Simulation summary

With DFT (r2SCAN), we obtain for the Cr-Co-Ru compound CrCoRu (space group P21/m) an elastic constant (C11) of 294 GPa, an elastic constant (C12) of 67.1 GPa, an elastic constant (C13) of 124 GPa, an elastic constant (C22) of 343 GPa, an elastic constant (C23) of 86.8 GPa and an elastic constant (C33) of 310 GPa.
Calculations on AsSe2 (space group C2/m) with HSE06+SOC yield a undoped Seebeck coefficient (600 K) of 45 μV/K and a undoped Seebeck coefficient (900 K) of 36 μV/K.
Calculations on C3BrN (space group P21/m) with rVV10 yield a lowest optical phonon at the zone centre (negative if imaginary) of 39.83 cm⁻¹.
Calculations on the Zr-Cu-Zn compound Zr2CuZn (space group P4/mmm) with DFT (r2SCAN) (remark: metallic, and in good metals electrons carry most of the heat) yield a bulk over shear modulus of 4.77, a longitudinal sound speed of 4.57 km/s, a transverse sound speed of 1.85 km/s, a mean sound speed of 2.10 km/s, a Debye temperature of 239 K and a minimum lattice thermal conductivity of 0.67 W/(m K).